DFT results

- B19 WIr (Pmma), +1.12% shear strain between [001] and [100]: BEEF-vdW density of states N(E) averaged over approximately EF ± 0.2 eV 0.654 states/eV per atom, avg. Fermi velocity vF 5.245 10⁵ m/s, strain-induced change in total energy 0.983 meV per atom, shear stress σs 1.855 GPa
- Sr2CuO4 (I4/mmm): DFT-HSE06 density of states N(E) averaged over approximately EF ± 0.2 eV 0.096 states/eV per atom